Calculated properties

When FeNiGe (space group Cmcm) is calculated with r²SCAN, the volume of the unit cell (Z = 4) is 145.4 Å³ and the volume per atom is 12.12 Å³. When LaAgCdAs2 (space group P3m1) is calculated with SCAN, the unit cell volume is 120.0 Å³ and the number of formula units Z is 1. We ran r²SCAN on CsReON2 (space group Pbcm) and found that its unit cell volume is 428.6 Å³, its number of formula units Z is 4 and its volume per atom is 21.43 Å³. We ran HSE06 on Rb3AgO (space group Pm-3m) and found that its volume of the unit cell (Z = 1) is 178.1 Å³. When RbSbTe2 (space group R3m) is calculated with vdW-DF2, the cell volume V (hexagonal axes) is 510.1 Å³ and the number of atoms in the cell is 12. When stannite Cu2CdSnSe4 (space group I-42m) is calculated with r²SCAN, the volume of the conventional unit cell is 392.8 Å³ and the number of atoms in the cell is 16. When Rb2Sc12Ge3S12 (space group C2/m) is calculated with r²SCAN, the volume of the conventional unit cell (Z = 2) is 1260 Å³ and the volume per atom is 21.73 Å³. We ran HSE06 on LaLu2Ga2 (space group I4/mmm) and found that its volume of the conventional unit cell is 266.0 Å³ and its number of formula units Z is 2. When CoRuF6 (space group R-3) is calculated with r2SCAN+U, the volume of the conventional unit cell (hexagonal axes) is 299.0 Å³ and the number of formula units Z is 3. We ran GGA-PBEsol on Mg4SSe3 (space group Pmm2) and found that its volume of the conventional unit cell is 201.6 Å³ and its number of formula units Z is 1. We ran r²SCAN on TiCrSb (space group Pnma) (remark: doubtful) and found that its unit cell volume is 219.4 Å³ and its number of atoms in the cell is 12. When Ge3C5 (space group P1) is calculated with HSE06, the conventional cell volume (8 atoms) is 92.66 Å³ and the volume per atom is 11.58 Å³. When WTe2 (tungsten(IV) telluride) (space group R3m) is calculated with LDA, the unit cell volume (hexagonal axes) is 220.3 Å³ and the number of formula units Z is 3. When LiYBr4 (space group P2/m) is calculated with HSE06+D3, the unit cell volume is 182.3 Å³ and the number of formula units Z is 1. When CaGaF5 (space group C2/c) is calculated with r²SCAN, the unit cell volume is 390.9 Å³ and the number of atoms in the cell is 28. When bcc metallic silver is calculated with GGA-PBEsol, the volume of the conventional unit cell is 33.49 Å³ and the number of atoms in the cell is 2.